First-principles data

compound; space group; method; remark; result
Li₂MgIrSi; No. 160; DFT (PBEsol); -; unit cell volume (hexagonal axes, 15 atoms) 210.3 Å³
La₂V₅Sb₃; No. 164; r²SCAN+rVV10; -; "volume of the conventional unit cell 235.6 Å³; number of atoms in the cell 10; volume per atom 23.56 Å³"
GeI₃; No. 148; r²SCAN+D3(BJ); -; "unit cell volume (hexagonal axes) 1027 Å³; number of formula units Z 6"
Zn3S2Se; P3m1; PET-OMat-S (machine-learned potential); -; unit cell volume (Z = 1) 127.9 Å³
BaZn₂Si; No. 194; DFT (PBEsol); -; unit cell volume (8 atoms) 181.0 Å³
AuCu₂Ag; No. 119; BEEF-vdW; -; "unit-cell volume 124.5 Å³; number of atoms in the cell 8; volume per atom 15.56 Å³"
TiMnGa₂; No. 65; SevenNet-l3i5 (machine-learned potential); -; "cell volume 230.4 Å³; number of atoms in the cell 16"
TlFeW2O8; P2/c; PBE+U; -; "conventional cell volume (Z = 2) 332.4 Å³; volume per atom 13.85 Å³"
BiCuNi2O6; Pnma; r²SCAN+U+rVV10; -; "unit cell volume 447.6 Å³; number of formula units Z 4"
YZn₂Al; No. 166; DFT (PBEsol); -; "volume of the unit cell (hexagonal axes) 226.4 Å³; number of atoms in the cell 12"
TiFeCoIn; F-43m; DFT-LDA; -; "unit-cell volume 205.8 Å³; number of atoms in the cell 16"
Ga₂Al₄Sb₅As; No. 8; PET-MAD-S 1.6 (machine-learned potential); -; "cell volume 677.0 Å³; number of atoms in the cell 24"
MgBi₂O₆; No. 162; r2SCAN meta-GGA; -; volume of the conventional unit cell (9 atoms) 115.9 Å³
GeMoAs₂₃Te₂₄Se₂₃; No. 1; r²SCAN+rVV10; -; "conventional cell volume 2091 Å³; number of formula units Z 1"
D03 Mg₃Pr; -; SCAN; not the ground state; "unit cell volume 410.9 Å³; number of formula units Z 4; volume per atom 25.68 Å³"
Nb₃Rh; No. 63; DFT (PBEsol); -; volume of the unit cell (Z = 4) 262.1 Å³
Li₂MnCrO₄; No. 15; r²SCAN+U; -; cell volume (32 atoms) 286.4 Å³
Sc₅BS₄; No. 87; r2SCAN meta-GGA; -; "conventional cell volume 345.6 Å³; number of formula units Z 2"
Cu3Au-type HfRh₃; -; r2SCAN meta-GGA; -; cell volume (4 atoms) 60.04 Å³
CdZn₂S₂Se; No. 21; r2SCAN meta-GGA; -; "volume of the unit cell 242.7 Å³; number of formula units Z 2; volume per atom 20.22 Å³"
Cu₂SiS₃; No. 36; r²SCANh; -; "unit cell volume 420.5 Å³; number of formula units Z 4"
Y₄In₂O; No. 11; r²SCAN+rVV10; -; "volume of the unit cell 365.7 Å³; number of atoms in the cell 14"
Li₃Pd₃InGa₂Ge₃; No. 55; r2SCAN meta-GGA; -; "unit cell volume 780.0 Å³; number of atoms in the cell 48; volume per atom 16.25 Å³"
NbGe₂; No. 63; PET-OMAD-S (machine-learned potential); -; "unit cell volume 194.8 Å³; number of atoms in the cell 12"